Crystal & Space group & Case & Method & Remark & Result & expt. \\
\hline
SnYZr2 & Cmcm & - & DFT (r2SCAN) & - & average volume per atom 26 Å3/atom & - \\
NbPd4Au3 & I4/mmm & - & DFT (r2SCAN) & - & DOS at EF with SOC 0.48 per eV per atom & - \\
Ba2IrNiO6 & R-3m & - & DFT (r2SCAN) & - & average volume per atom 14 Å3/atom & - \\
amorphous Hf85Lu9Si6 oxynitride with 50% N & - & - & r2SCAN+rVV10 & a learned potential made the glass & density ρ 9.61 g cm⁻³ & - \\
Cl8OsRb3 & P6_3mc & 189Os Mössbauer spectrum & r2SCAN+rVV10 & - & δ(Os) relative to the ¹⁸⁹Ir source 0.27 mm/s & - \\
B22P4S3 & C2/m & - & DFT (r2SCAN) & - & average volume per atom 10 Å3/atom & - \\
Sb2Se2Te & R3m & F_Se defect, 3a site, fractional coordinates 0, 0, 0.83, growth limit where the defect forms most readily & r2SCAN+rVV10 with HSE06 band edges & - & E_form (EF at midgap) 1.00 eV & - \\
WSiO5 & C2/c & - & DFT (r2SCAN) & - & bulk modulus 84 GPa & - \\
C9H8BrNS & P-1 & - & TASK & doubtful & hole effective mass mh* harmonically averaged over directions 3.095 m0 & - \\
ZnSc2S4 & Fd-3m & - & DFT (r2SCAN) & - & mean LO phonon frequency ωLO 44 meV & - \\
Y4ZnN3 & P63/mmc & - & DFT (r2SCAN) & - & NN Y–N separation 2.38 Å; NN Y–Zn separation 3.14 Å & - \\
O19Ru4Sr7 & C2/m & - & DFT (r2SCAN) & - & single-crystal elastic constant C11 182 GPa; single-crystal elastic constant C12 62.3 GPa; single-crystal elastic constant C13 67.2 GPa; single-crystal elastic constant C22 185 GPa; single-crystal elastic constant C23 78.3 GPa; single-crystal elastic constant C33 194 GPa & - \\
BaNd2O5Pt & P4/mbm & 300 K & DFT (r2SCAN) & - & phonon thermal conductivity 3.0 W m-1 K-1; lattice thermal conductivity κl in the absence of isotopic disorder 3.0 W m-1 K-1; phonon thermal conductivity for a grain size of 100 nm 2.5 W m-1 K-1; phonon thermal diffusivity 1.3 mm²/s; constant-volume volumetric heat capacity ρc_v 2.31 MJ/(m³ K); heat-capacity-weighted anharmonic linewidth-to-frequency ratio in percent 2.9 & - \\
Br2ClNa3 & P-3m1 & - & DFT (r2SCAN) & - & average volume per atom 25 Å3/atom & - \\
NbO4S3Sm3 & Pna2_1 & - & DFT (r2SCAN) & 4f levels left out & energy above hull (E_hull) 0.0 meV atom⁻¹; density ρ 6.35 g cm⁻³ & - \\
AgBaGdPo3 & Cmcm & 155Gd Mössbauer spectrum & r2SCAN+rVV10 & - & Gd IS (vs. SmPd3 source) 0.57 mm/s; Gd quadrupole coupling constant 1.36 mm/s; zz component of the Gd electric-field-gradient tensor in its principal axis system 3.10 ×10²¹ V/m²; EFG asymmetry parameter η at the Gd site 0.80 & - \\
Fe3Rh5 & P4/mmm & - & DFT (LDA) & - & DOS near EF (about ±0.2 eV) 1.328 states/eV per atom; DOS spin polarization near EF 18.86 %; maximum local spin moment 2.021 μB & - \\
C2GaSiTi4 & P-6m2 & - & DFT (r2SCAN) & - & occupation n_3d per Ti atom 2.8; Ti 3d-band center vs. EF (occupied states) -2.50 eV; occupation n_4s per Ga atom 1.2; Ga 4s-band center vs. EF (occupied states) -5.94 eV; occupation n_4p per Ga atom 2.3; Ga 4p-band center vs. EF (occupied states) -2.57 eV & - \\
Pd3Zn2In & P4/mmm & - & DFT (r2SCAN) & - & theoretical energy band gap 0.0 eV & - \\
zinc blende CdSe & - & - & HSE06+D3 & - & E_f -0.7 eV per atom & CdSe (α (hexagonal), P63mc): formation enthalpy -136 kJ/mol (298 K) \\
C10H12CuN2O8S2 & P21/c & - & hybrid DFT (HSE06) & - & largest sphere-integrated Cu moment magnitude 0.75 μB & - \\
Ag4Ba3Sn2 & C2/m & - & DFT (r2SCAN) & - & spectral reflectance R(λ) at 450 nm 31 %; spectral reflectance R(λ) at 550 nm 55 %; spectral reflectance R(λ) at 633 nm 62 %; spectral reflectance R(λ) at 650 nm 62 % & - \\
LaRu2Sn2B & P4/mmm & - & DFT (r2SCAN) & - & bare conduction-electron plasma energy Ep 3.69 eV; minimum unscreened ħω_p over polarizations 3.24 eV; lowest plasmon energy 8.88 eV; total solar absorptance of an opaque surface 52 %; visible light transmittance of a 10 nm film 34 %; bandwidth of hyperbolic dispersion 0.00 eV & - \\
Ba3O7Sn2 & Cmmm & -0.8% biaxial strain parallel to (100) & DFT-PBEsol & - & average volume per atom 15 Å3/atom & - \\